First-principles data

monoclinic Bi1 Pt16 Zr1 in C2/m; SOGGA11; volume of the unit cell (Z = 2): 570.6 Å³
orthorhombic Pt4 Sc5 Si6 in Immm; r²SCAN; cell volume: 496.8 Å³; number of atoms in the cell: 30
InAlSn2 in P4/mmm; PET-MAD-S 1.6 (machine-learned potential); cell volume (4 atoms): 96.92 Å³
cubic Mo1 Ru1 V2 in Fm$\bar{3}$m; PET-OMat-S (machine-learned potential); volume of the conventional unit cell (16 atoms): 223.6 Å³